First-principles data

ordered K₂.₅Li₀.₅As [R3̄m, #166] by DFT (PBEsol) => volume of the conventional unit cell (hexagonal axes) 763.8 Å³, number of atoms in the cell 24, volume per atom 31.82 Å³
intermetallic GaAl₄ [R3̄m, #166] by revTPSS => volume of the conventional unit cell (hexagonal axes) 244.9 Å³, number of formula units Z 3
ZrSi₇C₈ [P3m1, #156] by PET-OMAD-S (machine-learned potential) => volume of the conventional unit cell 176.3 Å³, number of atoms in the cell 16
WSiC₂ [P6₃mc, #186] by MACE-MPA-0 (machine-learned potential) => volume of the conventional unit cell 91.87 Å³, number of atoms in the cell 8
AsBi₃P₂ [Cm, #8] by DFT-LDA => volume of the conventional unit cell 320.3 Å³, number of atoms in the cell 12
intermetallic Mg₂Ir₃In [Cmmm, #65] by r2SCAN meta-GGA => volume of the conventional unit cell (12 atoms) 185.2 Å³, volume per atom 15.43 Å³
Cs₂GeBr₆ [Fm3̄m, #225] by DFT (PBEsol) => volume of the conventional unit cell (Z = 4) 1208 Å³
calcium iridium tin germanide Ca₂Ir₄SnGe₃ [P4̄m2, #115] by r2SCAN meta-GGA => volume of the conventional unit cell 187.3 Å³, number of formula units Z 1
lead zinc sulfide PbZnS₂ [P3m1, #156] by MACE-MPA-0 (machine-learned potential) => volume of the conventional unit cell (4 atoms) 106.9 Å³
zinc tin oxide ZnSn₃O₇ [P1̄, #2] by HSEsol => volume of the conventional unit cell (22 atoms) 255.2 Å³
L-SbOF [Pnma] by DFT (PBEsol) => volume of the conventional unit cell (Z = 4) 206.8 Å³
lanthanum yttrium lutetium oxide La₃YLu₂O₉ [P3m1, #156] by DFT (PBEsol) => volume of the conventional unit cell (Z = 1) 215.6 Å³
Cs4BeAsP [R3m] by r2SCAN meta-GGA => volume of the conventional unit cell (hexagonal axes, Z = 3) 885.4 Å³
tantalum bismuth antimonide Ta₁₀BiSb [C2/m, #12] by DFT (PBEsol) => volume of the conventional unit cell 439.6 Å³, number of atoms in the cell 24
intermetallic Ni₄FeRu₃ [R3̄m, #166] by DFT (PBE) => volume of the conventional unit cell (hexagonal axes) 294.0 Å³, number of formula units Z 3, volume per atom 12.25 Å³
calcium yttrium magnesium oxide Ca₂YMgO [P4/mmm, #123] by r2SCAN meta-GGA => volume of the conventional unit cell (5 atoms) 120.7 Å³, volume per atom 24.14 Å³
ordered Hf₀.₅Zr₀.₅Zn₂ [Immm, #71] by r²SCAN+SOC => volume of the conventional unit cell (12 atoms) 200.9 Å³
SrTlO₆I [P312, #149] by r²SCAN+D3(BJ)-ATM => volume of the conventional unit cell 136.7 Å³, number of atoms in the cell 9
niobium ruthenium germanide NbRu₂Ge [Fm3̄m, #225] by optB88-vdW => volume of the conventional unit cell (Z = 4) 241.5 Å³
CaCoV3O10 [P-1] by PBE+U => volume of the conventional unit cell (Z = 2) 392.1 Å³, volume per atom 13.07 Å³
SiO₂ [Ima2, #46] by DFT (PBEsol) => volume of the conventional unit cell 437.0 Å³, number of formula units Z 8
HgPb₃Se₂Te₂ [R3m, #160] by r2SCAN meta-GGA => volume of the conventional unit cell (hexagonal axes, 24 atoms) 741.7 Å³, volume per atom 30.91 Å³
ZrTiN2I2 [Pmm2] by DFT-LDA => volume of the conventional unit cell 127.5 Å³, number of formula units Z 1
intermetallic TaNb₂Mo₄W₄ [C2/m, #12] by MACE-MPA-0 (machine-learned potential) => volume of the conventional unit cell (22 atoms) 362.0 Å³, volume per atom 16.45 Å³